Calculated properties

Q: What does PET-OMat-S (machine-learned potential) give for PdAl₂Ge₂ in P3̄m1, no. 164?
A: The unit-cell volume (5 atoms) is 91.82 Å³.

Task: estimate the PBE result for Al₂PAs in P3m1, no. 156.
Answer: unit-cell volume 88.60 Å³ and number of formula units Z 1

Q: What does r2SCAN give for Ti₄MoNi in P4/mmm, no. 123?
A: The unit-cell volume is 91.92 Å³ and the number of atoms in the cell is 6.

Q: What does PET-OMat-S (machine-learned potential) give for TiNbSi₄ in Amm2, no. 38?
A: The unit-cell volume is 176.7 Å³ and the number of formula units Z is 2.

Q: What does PBEsol give for Nb₆CP₅ in P2/m, no. 10?
A: The unit-cell volume is 181.6 Å³ and the number of atoms in the cell is 12.

Q: What does BEEF-vdW give for TiNi₄Ga in Cmmm, no. 65?
A: The unit-cell volume is 156.0 Å³ and the number of atoms in the cell is 12.

Q: What does r²SCANh give for Ba₂Sr₂Nb₂O₉ in P3̄m1, no. 164?
A: The unit-cell volume (Z = 1) is 229.9 Å³.

Q: What does PBE give for rock-salt NaBr in Fm3̄m, no. 225?
A: The unit-cell volume (Z = 4) is 219.9 Å³.

Task: estimate the r2SCAN result for AlIn₅As₆ in P31m, no. 157.
Answer: unit-cell volume 329.2 Å³, number of formula units Z 1 and volume per atom 27.43 Å³

Q: What does r2SCAN give for Cd₃SnSF₆ in R3m, no. 160?
A: The unit-cell volume (hexagonal axes) is 503.2 Å³, the number of atoms in the cell is 33 and the volume per atom is 15.25 Å³.

Task: estimate the r²SCAN+rVV10 result for Pb₂CdCl₆ in Pnnm, no. 58.
Answer: unit-cell volume (Z = 2) 541.4 Å³ and volume per atom 30.08 Å³

Q: What does r²SCAN+rVV10 give for Ga₂S₃ in P3̄m1, no. 164?
A: The unit-cell volume is 202.8 Å³, the number of formula units Z is 2 and the volume per atom is 20.28 Å³.

Task: estimate the r2SCAN result for Ca2TiSi3O10 in P-1.
Answer: unit-cell volume (16 atoms) 172.6 Å³

Task: estimate the r²SCAN+U result for Sr7MgW16O48 in C2/m.
Answer: unit-cell volume 1992 Å³ and number of formula units Z 2

Q: What does PET-OMat-S (machine-learned potential) give for MnPbO4 in Cmmm?
A: The unit-cell volume (Z = 2) is 146.7 Å³ and the volume per atom is 12.22 Å³.

Task: estimate the r2SCAN result for Lu₂ScCuO₆ in P1̄, no. 2.
Answer: unit-cell volume 118.3 Å³ and number of atoms in the cell 10

Task: estimate the PET-OMAD-S (machine-learned potential) result for InGa₄As₅ in I4̄, no. 82.
Answer: unit-cell volume 474.6 Å³ and number of formula units Z 2

Task: estimate the r2SCAN result for Zr₂NiBiP in P6₃/mmc, no. 194.
Answer: unit-cell volume 190.5 Å³, number of formula units Z 2 and volume per atom 19.05 Å³

Q: What does PET-OMAD-S (machine-learned potential) give for Ti2HfCN2 in Imm2?
A: The unit-cell volume (Z = 2) is 123.4 Å³.

Q: What does PBEsol give for MnFe₂Pd₄Co₅ in Pmm2, no. 25?
A: The unit-cell volume (12 atoms) is 146.8 Å³.

Q: What does r2SCAN give for Rb₈Ta₆O₁₉ in I4/m, no. 87?
A: The unit-cell volume is 1280 Å³ and the number of atoms in the cell is 66.

Task: estimate the r²SCAN+U result for YMnFeO₄ in R3m, no. 160.
Answer: unit-cell volume (hexagonal axes, 21 atoms) 271.1 Å³

Q: What does r2SCAN give for KBeAs in P4/nmm, no. 129?
A: The unit-cell volume is 128.0 Å³ and the number of formula units Z is 2.

Task: estimate the PBE result for MgZn4Se5 in R3m.
Answer: unit-cell volume (hexagonal axes) 727.1 Å³ and number of formula units Z 3